* Fr2Zn2Te3 (C2/m): PBEsol unit cell volume 523.2 Å³, number of atoms in the cell 14, volume per atom 37.37 Å³
* Mg2ZnO3 (Pmmm): r2SCAN unit cell volume 113.1 Å³, number of formula units Z 2
* antifluorite Mg2Sn (Fm-3m): r2SCAN unit cell volume (Z = 4) 308.9 Å³
* Nb3Mo2CrC2N4 (Cm): PBEsol unit cell volume (Z = 2) 242.6 Å³
* Ca2CdZnSe2S2 (C2): vdW-DF unit cell volume 490.0 Å³, number of formula units Z 2
* IrSiP (Pmn21): r2SCAN0 unit cell volume (6 atoms) 89.20 Å³
* Sr2ZrSnO6 (I4/m): rigid-ion Morse (force field) unit cell volume (Z = 2) 275.0 Å³, volume per atom 13.75 Å³
* TiVAlN (P-6m2): r2SCAN unit cell volume (8 atoms) 98.03 Å³
* AlB7N8 (Imm2): GFN1-xTB (tight binding) (remark: doubtful: it relaxed to a cell whose proportions differ from the given one's by over 8%) unit cell volume (Z = 2) 339.7 Å³
* Hf3AlC (Cmcm): r2SCAN unit cell volume (Z = 4) 345.8 Å³
* KCu3SSe (P3m1): PBEsol unit cell volume (6 atoms) 141.5 Å³
* Y2RuSi (P4/mmm): OFR2 unit cell volume 81.07 Å³, number of atoms in the cell 4